Computed values

formula, space group, method, result
cubic TaN, -, RPBE, conventional cell volume (8 atoms) 87.44 Å³
monoclinic Ge2Si3C3, Pm, r2SCAN+SOC, conventional cell volume (8 atoms) 104.1 Å³
anti-CdI2-type Ta2C, -, r2SCAN meta-GGA, conventional cell volume 41.40 Å³; number of atoms in the cell 3
Ti2MoNi, Fm-3m, PET-OMAD-S (machine-learned potential), conventional cell volume 224.7 Å³; number of formula units Z 4; volume per atom 14.04 Å³